{"compound": "Ti6N5(1 3 1) surface", "space_group": "#12", "method": "r²SCAN", "workfunction [eV]": 2.9}
{"compound": "Be2IrCo(1 1 1) surface", "space_group": "#225", "method": "r²SCAN", "workfunction [eV]": 4.5}
{"compound": "ScPd5S", "space_group": "P4/mmm", "system": "(100) surface, ending in half a plane of ScPd2 over Pd3S", "method": "r²SCAN", "workfunction [eV]": 4.2}
{"compound": "MoTe(10-10) surface", "space_group": "#176", "method": "r²SCAN", "workfunction [eV]": 5.1}